With PET-OMAD-S+D3(BJ) (machine-learned potential), we obtain for trigonal Ga4Se3S (space group P3m1, no. 156) a volume of the conventional unit cell of 355.1 Å³ and a number of formula units Z of 2. Calculations on monoclinic InAlGaN3 (space group Cc, no. 9) with r²SCAN+D3(BJ) yield a volume of the unit cell (Z = 4) of 291.0 Å³ and a volume per atom of 12.12 Å³. Calculations on pyrite-type ruthenium(IV) sulfide (space group Pa-3, no. 205) with rev-vdW-DF2 yield a volume of the unit cell (Z = 4) of 178.9 Å³. With HSE06, we obtain for orthorhombic Mo2Au (space group Fmmm, no. 69) a unit cell volume of 192.1 Å³ and a number of atoms in the cell of 12. With r²SCAN, we obtain for orthorhombic vanadium disilicide (space group Pnma, no. 62) a unit cell volume of 160.9 Å³, a number of formula units Z of 4 and a volume per atom of 13.41 Å³. With r²SCAN+U, we obtain for MnFe2F9 (space group C2/c) a unit cell volume of 710.9 Å³ and a number of formula units Z of 4. With r²SCAN, we obtain for orthorhombic HfNiIrPt (space group Pmmm, no. 47) a conventional cell volume (4 atoms) of 59.20 Å³. With GGA-PBEsol, we obtain for triclinic Cu3Ga3S4O2 (space group P-1, no. 2) a cell volume of 189.8 Å³ and a number of atoms in the cell of 12.